Computed values

According to r²SCAN, Rb3Pa2H2O5 (space group I4/mmm) has a ΔE_hull of 40 meV/atom, an E_coh per atom of 5.22 eV/atom, a D(EF) of 0.87 per eV per atom, a Sommerfeld constant without mass enhancement of 24.7 mJ/(mol K²), a density ρ of 5.75 g cm⁻³ and a SOC-corrected formation energy of -2.414 eV/atom.

According to r²SCAN, SrCaAg4 (space group Imm2, no. 44) has a ΔE_hull of 7 meV/atom, an E_coh per atom of 2.84 eV/atom, a D(EF) of 0.36 per eV per atom, a Sommerfeld constant without mass enhancement of 5.10 mJ/(mol K²) and a density ρ of 6.37 g cm⁻³.

Experiment gives MoC (phase not stated) a Sommerfeld coefficient of 4.4 mJ/(mol K²) (nearly stoichiometric, composition closest to 1:1). At the PBEsol+DMFT level, cubic molybdenum monocarbide (MoC) (space group Fm-3m, no. 225) shows a Sommerfeld coefficient γ of 3.056 mJ/(mol K²).

At the r²SCAN level, Sc2RuZn (space group P4/mmm, no. 123) shows a ΔE_hull of 0.0 meV/atom, an E_coh per atom of 4.52 eV/atom, a D(EF) of 0.57 per eV per atom, a Sommerfeld constant without mass enhancement of 5.40 mJ/(mol K²) and a density ρ of 6.09 g cm⁻³.

According to r²SCAN, YBO3 (space group P-1) has a vibrational entropy at 50 K of 3.5 J/(mol K), a vibrational entropy at 100 K of 18.0 J/(mol K), a vibrational entropy at 200 K of 51.0 J/(mol K), a vibrational entropy at 298 K of 80.0 J/(mol K), a vibrational entropy at 600 K of 146.0 J/(mol K) and a vibrational entropy at 1000 K of 203.5 J/(mol K).

At the r²SCAN+U level, Ca2MnScO6 (space group P2_1/c, no. 14) shows a ΔE_hull of 77 meV/atom, a D(EF) of 0.76 per eV per atom, a Sommerfeld constant without mass enhancement of 17.9 mJ/(mol K²) and a density ρ of 4.03 g cm⁻³.

According to r²SCAN, Sc4Mo2Ge3C3 (space group C2/c) has a ΔE_hull of 0.0 meV/atom, an E_coh per atom of 5.84 eV/atom, a D(EF) of 0.25 per eV per atom, a Sommerfeld constant without mass enhancement of 7.0 mJ/(mol K²) and a density ρ of 5.78 g cm⁻³.

At the PBEsol+DMFT level, HfNb2Sn (space group P2_1/m, no. 11) shows a Sommerfeld coefficient γ of 8.948 mJ/(mol K²).

According to r²SCAN, Ta3O8 (space group Pmma) has a ΔE_hull of 91 meV/atom, an E_coh per atom of 7.10 eV/atom, a D(EF) of 0.24 per eV per atom, a Sommerfeld constant without mass enhancement of 6.2 mJ/(mol K²), a density ρ of 7.54 g cm⁻³ and a SOC-corrected formation energy of -2.856 eV/atom.

At the r²SCAN level, trisilver arsenide (Ag3As) (space group Pm-3m, no. 221) shows a ΔE_hull of 97 meV/atom, an E_coh per atom of 2.77 eV/atom, a D(EF) of 0.30 per eV per atom, a Sommerfeld constant without mass enhancement of 2.84 mJ/(mol K²) and a density ρ of 9.38 g cm⁻³.

At the r²SCAN+rVV10 level, La3Bi (space group Pm-3m, no. 221) shows a ΔE_hull of 66 meV/atom, an E_coh per atom of 4.44 eV/atom, a D(EF) of 1.22 per eV per atom, a Sommerfeld constant without mass enhancement of 11.48 mJ/(mol K²), a density ρ of 8.15 g cm⁻³ and a SOC-corrected formation energy of -0.609 eV/atom.

At the r²SCAN level, La2Pt3Ga4Al (space group P-4m2, no. 115) shows a ΔE_hull of 51 meV/atom, an E_coh per atom of 4.98 eV/atom, a D(EF) of 0.55 per eV per atom, a Sommerfeld constant without mass enhancement of 13.0 mJ/(mol K²), a density ρ of 9.86 g cm⁻³ and a SOC-corrected formation energy of -0.983 eV/atom.